At the r2SCAN+rVV10 level, a random substitutional alloy of Pb₀.₇₃₃La₀.₂₆₇Te in Fm3̄m, cubic (remark: The cell didn't keep the structure that is given, since its atoms moved up to 1.1 Å from their sites, so its values are those of a distorted form) shows an enthalpy of mixing of 36.2 meV/atom, a mixing enthalpy interaction parameter of 0.370 eV per shared site, a density ρ of 7.47 g/cc and a unit-cell volume increase over the Vegard value of 3.5 %.

At the r2SCAN level, WFeRh₂ in I4/mmm, tetragonal shows a modulus of the W atomic spin moment with SO coupling of 0.24 μ_B, a modulus of the Fe atomic spin moment with SO coupling of 2.95 μ_B, a modulus of the Rh atomic spin moment with SO coupling of 0.15 μ_B and a total ms (with SOC) of 2.84 μB per formula unit.

At the r2SCAN level, BaInSn₄ in Immm, orthorhombic shows an imaginary part of the interband dielectric function at 0.5 eV of 90, an imaginary part of the interband dielectric function at 0.75 eV of 75, an imaginary part of the interband dielectric function at 1 eV of 47, an imaginary part of the interband dielectric function at 1.25 eV of 35, an imaginary part of the interband dielectric function at 1.5 eV of 30 and an imaginary part of the interband dielectric function at 2 eV of 23.

At the PBEsol level, CuCo₅Ge₃ in P6₃/mcm, hexagonal shows a ΔEf of -0.17 eV atom⁻¹.

At the r2SCAN+rVV10 level, AgBi in P21/m shows a number of 4d electrons per silver atom in filled states of 9.8, a barycentre of the filled part of the Ag 4d band referenced to the Fermi energy of -5.12 eV, a number of 6s electrons per bismuth atom in filled states of 1.9, a barycentre of the filled part of the Bi 6s band referenced to the Fermi energy of -10.97 eV, a number of 6p electrons per bismuth atom in filled states of 3.4 and a barycentre of the filled part of the Bi 6p band referenced to the Fermi energy of -2.93 eV.

At the r2SCAN level, CuGaSiSe₄ in I4̄, tetragonal shows a gravimetric heat capacity at constant volume (298 K) of 0.337 J/(g K).

According to r2SCAN, RbScSiO₄ in P2₁/m, monoclinic has an electron effective mass m* of 2.30 m₀.

According to HSE06, ScZr₄ in I4/m, tetragonal has an electronic density of states near the Fermi level (within about 0.2 eV) of 1.202 states/eV per atom, a G_Hill of 34.12 GPa, an isotropic Young's modulus in the Voigt–Reuss–Hill (VRH) scheme of 90.01 GPa, a C11 of 123.8 GPa, a C12 of 63.40 GPa and a C13 of 65.51 GPa.

According to r2SCAN+SOC, holes in Li2CdGeO4 in Pmn21 has a Seebeck coefficient (1e+18 cm⁻³ doping, 600 K) of 824 μV/K, a Seebeck coefficient (1e+19 cm⁻³ doping, 600 K) of 626 μV/K, a Seebeck coefficient (1e+20 cm⁻³ doping, 600 K) of 428 μV/K and a Seebeck coefficient (1e+21 cm⁻³ doping, 600 K) of 233 μV/K.

According to r2SCAN, CuAuIn2S4 in Fmm2 (at 300 K) has a median free path of the heat carriers of 35 nm, a median phonon group velocity (heat-carrying modes) of 1.7 km/s and a median relaxation time of heat-carrying phonons of 20 ps.

At the r2SCAN level, YPtZn11 in C2/m shows a real part of the relative permittivity at 633 nm of -11 and an imaginary part of the dielectric function at 633 nm of 18.

At the r2SCAN shifted to the HSE06 gap level, TlBa2LaCu2O7 in Pmm2 shows a calculated absorption onset relative to the band gap of 0.11 eV, an energy at which direct absorption first reaches 10 per micrometre of 3.03 eV, an absorption coefficient at 589 nm from direct transitions of 0.00 per μm and a theoretical maximum power conversion efficiency of a 0.5 μm thick solar cell from direct absorption of 8.8 %.

At the r2SCAN+D3(BJ) level, Na₂AgNbO₄ in I4̄2m, tetragonal (remark: without LO-TO splitting) shows a highest phonon wavenumber at q = 0 (without LO–TO splitting) of 812 cm⁻¹.

According to r2SCAN+D3(BJ), Nb3ZrS5Te3 in P3m1 has a volume per atom of 22.7 A^3/atom.

According to r2SCAN, CoIr in Pmmn has an unscreened free-carrier plasma energy ħω_p of 5.12 eV, a smallest principal value of unscreened ħω_p of 3.83 eV, a Q_LSP (−ε′/ε″) at 633 nm of 0.17, a solar-weighted absorptance of an optically thick sample of 32 %, a visible light transmittance of a 10 nm film of 10 % and a hyperbolic window width of 0.00 eV.

According to r2SCAN+SOC, Ti6Mn5Co in Immm has an orbital contribution to the Co magnetic moment with spins oriented along the a axis of 0.040 μ_B.